DFT results

BiO$_6$SbSr (P312), +3% uniaxial strain along [11-20], other dimensions held / DFT (r2SCAN) / static dielectric constant ε$_0$: 10.4
AlGa$_3$O$_8$Ti (Cm), at 15 GPa / DFT-PBEsol / static dielectric constant ε$_0$: 37.4